DFT results

the Ti₃SiC₂/InP(001) interface was studied in r2SCAN with HSE06 band edges (remark: this method failed a lab check: a barrier's change between two contacts on one III–V crystal; this method failed a lab check: a barrier's change between two nitrides or other such compounds on Si or Ge), where its φBn equals 0.149 eV and its φBp equals 1.19 eV.
HoAgPb (space group P6₃mc) was studied in DFT (r2SCAN), where its mean atoms-in-molecules (AIM) basin volume for Ho equals 18.4 Å^3, its mean atoms-in-molecules (AIM) basin volume for Ag equals 23.6 Å^3 and its mean atoms-in-molecules (AIM) basin volume for Pb equals 31.1 Å^3.
La4BiTe3 (space group Cmmm) was studied in r2SCAN+rVV10, where its volume equals 34.4 A^3/atom.
Ag2Bi2Al2S3Cl8 (space group P-62c) was studied in r2SCAN+rVV10, where its Ag phonon band center equals 76 cm⁻¹, its Bi phonon band center equals 78 cm⁻¹, its Al phonon band center equals 360 cm⁻¹, its S phonon band center equals 262 cm⁻¹ and its Cl phonon band center equals 158 cm⁻¹.
Within r2SCAN+rVV10, a substitutional Ca impurity at the La site (Ca_La) in LaVNiP₂ (space group I4̄m2) (site fraction 1/5) is found to have a substitution energy of 0.85 eV.
Within r2SCAN+rVV10, the interface between Ir(111) and Ti₂N(111) (remark: this method failed its lab check) is found to have a work of separation (WoS) of 4.55 J/m^2 and an effective work of adhesion min(W_sep, 2γ_metal) of 4.55 J/m^2.
HfRh₄Zn₂Al (space group P4/mmm) was studied in DFT (r2SCAN), where its electron-phonon resistivity at 300 K equals 7.7 μΩ cm.
Within the bands' velocities (r2SCAN, with PBEsol's spin-orbit correction), K2BaTe (space group I4/mmm) (spin-orbit: if heavy) is found to have a ħω_p (r2SCAN, incl. any SOC correction) of 2.40 eV.
La₂RhSi (space group Amm2) was studied in DFT (r2SCAN), where its Drude plasma energy ħΩ_p equals 2.92 eV, its root-mean-square Fermi velocity equals 2.79 ×10⁵ m/s, its λ × ρ0 equals 17.4 ×10⁻¹⁶ Ω m², its smallest principal plasma frequency equals 2.10 eV, its maximum plasma frequency equals 3.31 eV and its ρ × λ (best axis) equals 13.8 ×10⁻¹⁶ Ω m².
BaScSnWO₅N (space group Cm) was studied in DFT (r2SCAN), where its E_form equals -2.38 eV per atom.
Hf2ZrMn (space group Cmcm) was studied in r2SCAN with spin–orbit coupling, where its orbital moment per Mn atom (M ∥ c) equals -0.025 Bohr magnetons and its μ_orb of Mn (spins ∥ a) equals -0.031 Bohr magnetons.
Within DFT (r2SCAN), a-Ni–Si–P (66 at.% Ni, 27 at.% Si and 7 at.% P) (remark: a learned potential made the glass; some cells are partly ordered) is found to have a mass density ρm of 7.25 g/cm^3.
Hg4MgS4Se (space group R3m) was studied in HISS, where its calculated band-gap energy equals 1.17 eV.
CrNi₂Pt (space group I4̄m2) was studied in DFT (r2SCAN), where its mean Bader charge on chromium atoms equals 1.01 e, its mean Bader charge on nickel atoms equals -0.02 e and its mean Bader charge on platinum atoms equals -0.97 e.
Ga₂HfCl₄F₂ (space group C2/m) was studied in r2SCAN+rVV10, where its mh* at 15° from [101̄] equals 0.89 m_e, its effective mass of holes in the b direction equals 4.2 m_e and its mh* at 23° from [101] equals 5.6 m_e.
Within r2SCAN with HSE06 band edges, interstitial As in HfAs2O7 (space group P21/c) (remark: further charges may be stable) is found to have a ZPL for capture of a valence-band hole (initial charge state +1) of 3.35 eV.
Within r2SCAN with HSE06 band edges, a Zn antisite on the Ca site (Zn_Ca) in CaZnO₂ (space group Pna2₁) (growth conditions most conducive to defect formation) (remark: Its formation energy is below zero at every Fermi level, so either the crystal takes up this defect in bulk, or a competing phase that would limit it isn't listed) is found to have a formation energy for EF in the middle of the band gap of -0.28 eV.
Within hybrid DFT (HSE06), the (100) surface of Ca3Ge2As4 (space group P21/c) (ending in Ca (out of CaGe) over half a plane of As, As, Ge (out of CaGe) and 2 Ca, from the bulk band edges) is found to have a surface ionisation energy of 3.46 eV.
La₂O₂(O₂) (space group Amm2) was studied in r2SCAN shifted to the HSE06 gap, where its zero-frequency electronic refractive index equals 1.96, its ε∞ equals 3.85, its index of refraction at 589 nm equals 2.00, its birefringence in the long-wavelength limit equals 0.107, its birefringence at a wavelength of 589 nm equals 0.112 and its νd equals 41.
Within r2SCAN+rVV10, In₂UBr₄F₂ (space group C2/m) is found to have a Nv at 300 K of 5.8e+20 per cm³, an E(VB) − E(VB−1) in the spin channel of the valence-band maximum of 0.12 eV and an E_VBM − E_VBM(opposite spin) of 0.77 eV.
Within rVV10, a free-standing 2D crystal of ScGeSe₃ (space group Cmc2₁) (number of layers: 1) is found to have a cleavage energy of 0.37 J/m^2.
Within DFT (r2SCAN), Ru₂TaSn (space group I4/mmm) is found to have a calculated band gap in the presence of spin-orbit coupling of 0.00 eV.
calcium metagermanate garnet (300 K) was studied in DFT (r2SCAN), where its cubic anharmonicity of the forces at classical thermal amplitudes as a percentage of the harmonic term equals 15, its four-phonon scattering as a percentage of all scattering of heat-carrying phonons equals 4 and its tunnelling contribution as a percentage of thermal conductivity equals 17.
C₁₀H₂₄GaN₃ (space group P1̄) was studied in r2SCAN+rVV10, where its calculated band-gap energy equals 4.50 eV.
Within DFT (r2SCAN), Y₃Sc₃IrTe₂ (space group P6̄2m) is found to have an Y-site Vzz of -6.06 ×10²¹ V/m², a quadrupole asymmetry parameter for yttrium of 0.72, a Sc-site Vzz of -2.39 ×10²¹ V/m², a quadrupole asymmetry parameter for scandium of 0.89, a Sc quadrupolar coupling constant CQ (absolute value) of 12.7 MHz and a highest ν_NQR(Sc) of 2.49 MHz.
Within DFT (r2SCAN), the (110) facet of LiTaNb₂N₄ (space group Pnnm) is found to have a surface energy σ of 2.41 J/m^2.
Au₈Zn₂In (space group C2/m) was studied in DFT (LDA), where its near-Fermi-level density of states (DOS, window half-width ≈ 0.4 eV) equals 0.279 states/eV per atom.
Within DFT (r2SCAN), Ti3Cr8Al (space group R3m) is found to have an optical dielectric constant (real part, 633 nm) of -4.2 and an imaginary part of the relative permittivity at 633 nm of 42.
Within r2SCAN with spin–orbit coupling, ErPdP (space group Pnma) (remark: The undoped crystal's own electrons and holes change the coefficient by 10 μV/K or more up to 10¹⁹ per cm³ at 300 K, up to 10²⁰ at 600 K and up to 10²⁰ at 900 K, and the second set's often at heavier doping and lower temperature too. Those values, of which some even have their sign reversed, hang on the overlap, and on giving electrons and holes the same relaxation time. r2SCAN can close a real gap. In the DFT code and without spin-orbit coupling, HSE06 gives these bands no gap) is found to have a ratio of electrical conductivity to relaxation time at 300 K without doping of 4.1 ×10¹⁸ per Ω m s, a ratio of electrical conductivity to relaxation time at 600 K without doping of 9.4 ×10¹⁸ per Ω m s and a ratio of electrical conductivity to relaxation time at 900 K without doping of 15 ×10¹⁸ per Ω m s.
Within DFT (r2SCAN), Sc₄Co₂NiGa (space group R3̄m) is found to have a Co magnetic moment of 1.52 Bohr magnetons, a Ni magnetic moment of 0.55 Bohr magnetons and a Ga magnetic moment of 0.05 Bohr magnetons.
A pair made of a substitutional S impurity at the O site and a substitutional F impurity at the O site (S_O–F_O) in m-hafnium dioxide was studied in hybrid DFT (HSE06) (remark: a level of F_O–S_O may be missing), where its pairing energy (isolated defects minus complex) for EF at midgap equals 0.29 eV, its pairing energy (isolated defects minus complex) for EF at the CBM equals 0.68 eV and its pairing energy (isolated defects minus complex) for neutral pair from neutral constituents equals 0.43 eV.
ScGeNbO6 (space group P-1) was studied in DFT (r2SCAN), where its volume equals 10.7 A^3/atom.